First-principles data

Within PET-OMAD-S (machine-learned potential), PdV2 (space group P4/nmm) is found to have a softest optical mode frequency at q = 0 (negative if unstable) of 91.31 cm^-1.
Within r2SCAN + spin-orbit coupling, FeGeS (space group P2_1/c) (remark: The undoped crystal's own electrons and holes change the coefficient by 10 μV/K or more up to 10¹⁹ per cm³ at 600 K and up to 10²⁰ at 900 K, and the second set's often at heavier doping and lower temperature too. Those values, of which some even have their sign reversed, hang on the gap, and on giving electrons and holes the same relaxation time. r2SCAN usually makes a gap too narrow) is found to have an undoped conductivity σ divided by scattering time τ at 300 K of 0.00025 ×10¹⁸ per Ω m s, an undoped conductivity σ divided by scattering time τ at 600 K of 0.11 ×10¹⁸ per Ω m s and an undoped conductivity σ divided by scattering time τ at 900 K of 0.93 ×10¹⁸ per Ω m s.
Fe3MnSi4 (space group R3) was studied in the RPA on formation and cohesion (on r2SCAN's orbitals) (remark: from α-Mn), where its formation energy from exact exchange plus RPA correlation (EXX+RPA) equals -0.306 eV atom⁻¹.
PbHf2 (space group Cmcm) was studied in MACE-MPA-0 (machine-learned potential), where its formation enthalpy equals -0.02 eV atom⁻¹.